Calculated properties

compound & symmetry & case & theory & Curie temperature by the fit to orders in HSE06 [K] \\
\hline
AlVO3 & R3c & transition: Curie & HSE06 fit to orders, Monte Carlo & 44 \\